Computed values

cubic ScCu5 (space group #216) was studied in HSE06, where its theoretical band gap equals 0.00 eV. Within r²SCAN, tetragonal SrPd2GaSn (space group #129) is found to have a Vzz(Sr) of -0.56 ×10²¹ V/m², an asymmetry parameter of the electric field gradient at Sr of 0.00, an absolute value of eQV_zz/h at the strontium nucleus of 4.09 MHz, a highest ν_NQR(Sr) of 0.682 MHz, a Vzz(Ga) of 3.10 ×10²¹ V/m² and an asymmetry parameter of the electric field gradient at Ga of 0.00. Within r²SCAN, orthorhombic Na5TlO4 (space group #61) is found to have a hull distance of 0.0 meV atom⁻¹, a cohesive energy of the solid of 3.22 eV per atom, a ρ_calc of 4.12 g cm⁻³ and a ΔEf with SOC of -1.335 eV per atom. The 193Ir Mössbauer spectrum of trigonal Mg6Ir2Cu (space group #164) was studied in r²SCAN, where its Ir Mössbauer shift δ (w.r.t. Ir metal) equals 0.68 mm/s. cubic NiIr2S4 (space group #227) was studied in r2SCAN+rVV10, where its volume equals 16.4 Å³ per atom. tetragonal Ta2Se (space group #129) was studied in r2SCAN+rVV10, where its density of states at the Fermi energy including spin-orbit interaction equals 0.61 per eV per atom. trigonal ordered Cd0.5Zn0.5Se0.5S0.5 (space group #156) was studied in r²SCAN (remark: signs depend on the cell's orientation), where its electrooptic constant r33 equals 3.05 pm/V, its electrooptic constant r51 equals -1.48 pm/V, its electrooptic constant r13 equals -1.39 pm/V and its electrooptic constant r22 equals 0.39 pm/V. Within vdW-DF, scheelite-type BaMoO4 (space group I41/a) (-0.75% biaxial strain in the (001) plane) is found to have an E_strained − E_unstrained of 0.601 meV atom⁻¹ and an avg. in-plane stress (+ = tension) of -0.726 GPa.